Na6OTe2 (space group P-3m1, #164) | GGA-PBEsol | lowest zone-center optical phonon frequency (negative if imaginary): 40.42 cm-1 | average ε_∞: 5.051 | n_∞ (orientational average): 2.248 | n_e − n_o: 0.042
M-fergusonite terbium orthoniobate | r²SCAN | isochoric specific heat capacity (298 K): 0.360 J/g·K
Ti2PtS2Se4 (space group P3m1, #156), on the lattice of Sn2PtS2Se4 | HSE (remark: doubtful) | calculated minimum direct band gap: 0.266 eV
RhSnTe (space group P2_1/c, #14), at 600 K | r²SCAN | median heat-carrier MFP: 37 nm | median group velocity v_g of the heat carriers: 2.2 km s⁻¹ | median relaxation time of heat-carrying phonons: 15 ps